- YNi₂Si₂ [P4/nmm]: r²SCAN CIELAB lightness L* 72, a* value 6, CIELAB b* 3, metric chroma C*_ab 7
- Ba₂Au₃Ga₄Al [P-4m2]: r²SCAN CIELAB lightness L* 82, a* value -1, CIELAB b* 11, metric chroma C*_ab 11
- UOs₃ [Pm-3m]: r²SCAN CIELAB lightness L* 81, a* value 2, CIELAB b* -2, metric chroma C*_ab 3
- BaIn6Bi4 [P-6m2]: r2SCAN+rVV10 CIELAB lightness L* 84, a* value 2, CIELAB b* 0.00, metric chroma C*_ab 2